DFT results

[GGA-PBEsol] GaAl5As6 (C222): lowest optical phonon frequency at Γ (imaginary shown as negative) = 79.21 cm⁻¹, direction-averaged CLTE at 300 K = 4.206 ppm/°C, Gruneisen gamma at 300 K = 0.561, molar heat capacity at constant pressure and 300 K = 267.8 J/(mol K), entropy S at T = 298.15 K = 342.1 J/(mol K)
[r²SCAN] NbMo2 (Fmmm): lowest optical phonon frequency at Γ (imaginary shown as negative) = 148.8 cm⁻¹, direction-averaged CLTE at 300 K = 5.206 ppm/°C, Gruneisen gamma at 300 K = 1.572, molar heat capacity at constant pressure and 300 K = 71.04 J/(mol K), entropy S at T = 298.15 K = 85.86 J/(mol K)
[PET-OMAD-S (machine-learned potential)] InAl2SbAs2 (P3m1): lowest optical phonon frequency at Γ (imaginary shown as negative) = 44.49 cm⁻¹, direction-averaged CLTE at 300 K = 3.876 ppm/°C, CTE perpendicular to c at 300 K = 2.792 ppm/°C, c-axis coefficient of thermal expansion (CTE) at 300 K = 6.045 ppm/°C, Gruneisen gamma at 300 K = 0.454, molar heat capacity at constant pressure and 300 K = 138.06 J/(mol K)
[PET-OMAD-S (machine-learned potential)] InAl2P3 (I-4m2): lowest optical phonon frequency at Γ (imaginary shown as negative) = 77.74 cm⁻¹, direction-averaged CLTE at 300 K = 3.314 ppm/°C, Gruneisen gamma at 300 K = 0.469, molar heat capacity at constant pressure and 300 K = 128.70 J/(mol K), entropy S at T = 298.15 K = 152.04 J/(mol K)